* LaTiF7 (P21/c): r2SCAN meta-GGA wavenumber of the highest-lying longitudinal polar phonon 699 cm^-1
* antifluorite Rb₂O: r2SCAN and r2SCAN+rVV10 wavenumber of the highest-lying longitudinal polar phonon 314 cm^-1
* TiScSbO₆ (#163): r2SCAN meta-GGA wavenumber of the highest-lying longitudinal polar phonon 746 cm^-1
* 3R-MoTe2 (R3m): r2SCAN and r2SCAN+rVV10 wavenumber of the highest-lying longitudinal polar phonon 293 cm^-1
* AgAlGe2O6 (C2/c): r2SCAN meta-GGA wavenumber of the highest-lying longitudinal polar phonon 1035 cm^-1
* tetragonal Mn₂Ca₃O₇: r2SCAN+U and PBEsol+U wavenumber of the highest-lying longitudinal polar phonon 805 cm^-1
* Ba2Cu2S3 (C2/m): r2SCAN and r2SCAN+rVV10 wavenumber of the highest-lying longitudinal polar phonon 329 cm^-1
* O3-type CrNaO₂: r2SCAN+U and HSE06 wavenumber of the highest-lying longitudinal polar phonon 688 cm^-1
* Ge₄Se₃S (#2): r2SCAN and r2SCAN+rVV10 wavenumber of the highest-lying longitudinal polar phonon 294 cm^-1
* BiSiTe₃ (#162): r2SCAN and r2SCAN+rVV10 wavenumber of the highest-lying longitudinal polar phonon 354 cm^-1
* CrCaF₅ (#14): r2SCAN+U and HSE06 wavenumber of the highest-lying longitudinal polar phonon 694 cm^-1
* BaB2S4 (Cc): r2SCAN meta-GGA wavenumber of the highest-lying longitudinal polar phonon 916 cm^-1
* Ba2MoO5 (I4mm): r2SCAN meta-GGA wavenumber of the highest-lying longitudinal polar phonon 914 cm^-1
* Ti₂CaSrN₄ (#99): r2SCAN meta-GGA wavenumber of the highest-lying longitudinal polar phonon 872 cm^-1
* BiY₃O₆ (#148): r2SCAN meta-GGA wavenumber of the highest-lying longitudinal polar phonon 595 cm^-1
* ZnBaF₄ (#62): r2SCAN meta-GGA wavenumber of the highest-lying longitudinal polar phonon 516 cm^-1
* MnEuSbF (#129): PBEsol+U wavenumber of the highest-lying longitudinal polar phonon 317 cm^-1
* Sn2OF5 (C2/m): r2SCAN meta-GGA wavenumber of the highest-lying longitudinal polar phonon 693 cm^-1
* double perovskite RuCoLa₂O₆: r2SCAN+U and HSE06 wavenumber of the highest-lying longitudinal polar phonon 700 cm^-1
* PrSF (#129): r2SCAN meta-GGA wavenumber of the highest-lying longitudinal polar phonon 405 cm^-1
* TaGaSrO₅ (#15): r2SCAN meta-GGA wavenumber of the highest-lying longitudinal polar phonon 800 cm^-1
* CrAl₃S₆ (#146): r2SCAN and HSE06 wavenumber of the highest-lying longitudinal polar phonon 453 cm^-1
* NbCu₂KS₄ (#40): r2SCAN meta-GGA wavenumber of the highest-lying longitudinal polar phonon 459 cm^-1
* La₂CaSe₄ (#122): r2SCAN and r2SCAN+rVV10 wavenumber of the highest-lying longitudinal polar phonon 230 cm^-1